First-principles data

Task: estimate the r2SCAN meta-GGA result for Y6CuSe3S2 in C2/m.
Answer: energy above the ground-state hull 0.0 meV/atom, energy of cohesion 5.35 eV per atom, density of states at the Fermi level 0.35 per eV per atom, unrenormalized Sommerfeld coefficient γ0 9.8 mJ/(mol K²) and mass per unit volume 5.39 g/cm^3

Task: estimate the r2SCAN meta-GGA result for triclinic NaO14P4Ru2 in P-1.
Answer: energy above the ground-state hull 0.0 meV/atom, energy of cohesion 5.20 eV per atom, density of states at the Fermi level 0.15 per eV per atom, unrenormalized Sommerfeld coefficient γ0 7.6 mJ/(mol K²) and mass per unit volume 3.72 g/cm^3

Q: What does r2SCAN meta-GGA give for rhombohedral BLa2MnPt6 in R-3m?
A: The energy above the ground-state hull is 70 meV/atom, the energy of cohesion is 6.06 eV per atom, the density of states at the Fermi level is 0.36 per eV per atom, the unrenormalized Sommerfeld coefficient γ0 is 8.4 mJ/(mol K²), the mass per unit volume is 13.48 g/cm^3 and the energy of formation including the spin-orbit interaction is -0.890 eV per atom.

Q: What does r2SCAN meta-GGA give for cubic Eu3S4 in I-43d?
A: The energy above the ground-state hull is 0.0 meV/atom, the energy of cohesion is 4.81 eV per atom, the density of states at the Fermi level is 1.49 per eV per atom, the unrenormalized Sommerfeld coefficient γ0 is 24.57 mJ/(mol K²) and the mass per unit volume is 6.15 g/cm^3.
Experiment gives it a density of 6.27 g/cm³ (x-ray).